First-principles data

DFT-PBEsol run on CSi5 [Cmc21] (remark: without LO-TO splitting) finished: highest Γ-point phonon frequency = 685 1/cm
r2SCAN+rVV10 with HSE06 band edges run on K4GeSe4 [P-43n], point defect Ba_{K}, site 24i at 0.09 0.35 0.87, in the growth that favours it most finished: ΔE_f(q = +1) with the Fermi energy at the VBM = -0.91 eV, ΔE_f(q = -1) with the Fermi energy at the VBM = 4.39 eV
DFT-HSE06 run on Rb3TaSeTe3 [Cm], Cm order with 47% unlike pairs finished: E_form = -0.99 eV/atom
DFT-PBEsol run on ScAl3B8 [P6/mmm] finished: E_form = -0.27 eV/atom
r2SCAN and HSE06 run on SrCu2(BO3)2 [I-42m] finished: longitudinal e_max = 0.03 C m⁻², piezoelectric coefficient d_33 maximized over crystal orientation = 1.1 pC/N, max. shear d coefficient = 2.7 pC/N, magnitude of the piezoelectric charge constant under hydrostatic pressure = 0.0 pC/N, maximum longitudinal piezoelectric voltage coefficient g_33* = 18.5 mV m/N, maximum k_t² = 0.0 %
DFT-HSE06 run on tetragonal SiS2 [I-42d], at 6 GPa finished: calculated direct band gap = 3.422 eV, harmonic mean of the directional hole effective masses = 0.946 mₑ
DFT-r2SCAN run on VRhIrPt [Pmmm] finished: average on-site plus induced spin moment μ_s per V = 0.57 Bohr magnetons
DFT-r2SCAN run on RhPd2In4 [I4/mmm] finished: EFG tensor eigenvalue V_zz for In = 14.1 ×10²¹ V/m², EFG asymmetry parameter η at the In site = 0.44, In quadrupolar coupling constant C_Q (absolute value) = 263 MHz, highest NQR transition frequency for In = 43.1 MHz
DFT-r2SCAN run on monazite praseodymium phosphate finished: highest polar longitudinal optical phonon frequency = 1172 1/cm
r2SCAN+DMFT at 600 K with a fixed double counting run on CaCu5-type YFe5, double counting: fixed, kelvin: 600 finished: magnetic-ion contribution to the states at the poorer edge of the DMFT gap (0 if there is no gap or a wide band sets it) = 0.00 %
DFT-HSE06 run on monoclinic Sr2CdWO6 finished: calculated E_gap = 4.69 eV
DFT-r2SCAN run on KNaPa2S5 [I4/mcm] finished: average volume per atom = 24.5 Å³/atom
DFT-r2SCAN run on Zr3AuP [Cmcm] finished: shortest Zr–P distance = 2.52 Å, shortest Zr–Au distance = 2.84 Å
DFT-r2SCAN run on strontium metatantalate (SrTa2O6) [C2/m], +1% biaxial strain in the (100) plane finished: calculated direct band gap = 4.586 eV; vs lab value: unstrained SrTa2O6 (orthorhombic, Pnma): band gap = 4.4 eV
DFT-HSE06 run on PuSeS [P21/c] finished: calculated E_gap = 0.00 eV
DFT-HSE06 run on cadmium fluorosulfate (CdS2O6F2) [P-3] finished: calculated E_g (monolayer) = 6.72 eV
DFT-PBEsol run on BaMgGaSn2 [I-4m2] finished: lowest Γ-point phonon frequency excluding acoustic modes (imaginary reported as negative) = 42.09 1/cm
DFT-r2SCAN run on YRh on CdZnTe2(001) finished: interfacial energy per unit area (γ_int) = -0.21 J/m^2
r2SCANh run on forsterite (magnesium orthosilicate) [Pnma] finished: elastic stiffness coefficient c33 = 341 GPa, elastic stiffness coefficient c44 = 85.9 GPa, elastic stiffness coefficient c66 = 71.3 GPa
r2SCAN and r2SCAN+rVV10 run on beryllium selenide (BeSe) [P-3m1] finished: highest polar longitudinal optical phonon frequency = 570 1/cm
r2SCAN+rVV10 with HSE06 band edges run on rhombohedral double perovskite Ba2BiSbO6(10-11)/rhombohedral Al4C3(0001) stack finished: VBO (Ba2BiSbO6 − Al4C3) = -0.507 eV, CBO (Ba2BiSbO6 − Al4C3) = 0.0517 eV
DFT-HSE06 run on NiTi2O5 [C2/c] finished: electronic part of the relative permittivity (ε_el) = 5.25, refractive index = 2.29, birefringence = 0.102, reflectance R (hν < E_g) = 0.154, electronic polarizability = 11.7 Å³ per formula unit
r2SCAN with HSE06 band edges run on SrMgP3O2N5 [P21/c], point defect Vac_{Mg} (remark: further charges may be stable) finished: unpaired-electron count n_unp at a net charge of -1 = 1, unpaired-electron count n_unp at a net charge of -2 = 0.00
DFT-r2SCAN run on L12 PtCu3 finished: real part of the dielectric constant at a wavelength of 633 nm = -10, dielectric loss factor ε″ at 633 nm wavelength = 19